DFT results

With HSE06, we obtain for SrIF in P4/nmm a net magnetic moment of 0.00 μB per formula unit.
With PBEsol, we obtain for D03 Fe3Ga a net moment of 6.12 μB/formula unit.
Calculations on Ca2V3O5 in P42 with PBEsol yield a magnetic moment per formula unit of 0.00 μB.
Calculations on UPdBi2 in P4/nmm with PBEsol+SOC yield a total spin moment per formula unit of 0.00 μB.
With r2SCAN+D4, we obtain for GaGeSe in P-3m1 a total spin moment per formula unit of 0.00 μB.
Calculations on Rb2Mg2S3 in C2/m with r2SCAN+rVV10 yield a total magnetization per formula unit of 0.00 Bohr magnetons.
With r2SCAN, we obtain for V6InGa in P4/mmm a magnetic moment of 0.00 μB/formula unit.
With rVV10, we obtain for Zr2VSe6 in C2/m (remark: another spin order may be lower) a net magnetic moment of 1.14 μB per formula unit.
With r2SCAN+U, we obtain for Fe2O3 in R-3 a total spin moment per formula unit of 5.0 μB.
Calculations on Sr2MnZnO2Se2 in Cm with PBEsol yield a total magnetic moment of 0.00 μB per formula unit.
With HSE06, we obtain for La2Lu4O9 in C2/m a total spin moment of 0.00 μB/formula unit.
With PBE, we obtain for ErIr3B in Pm-3m (remark: 4f moments left out) a magnetic moment of 0.00 μB/formula unit.
With HSE06, we obtain for Cu2CdSnO4 in P-3m1 (remark: another spin order may be lower) a total spin moment of 0.57 μB per formula unit.
With r2SCANh, we obtain for BaGa2SiSe6 in P1 a total magnetization of 0.00 μB per formula unit.
Calculations on Cs4TeO5 in I4 with r2SCAN+rVV10 yield a net magnetic moment of 0.00 μB per formula unit.
Calculations on Co7Si4 in P-6m2 with PW91 (remark: another spin order may be lower) yield a total spin moment per formula unit of 2.33 μB.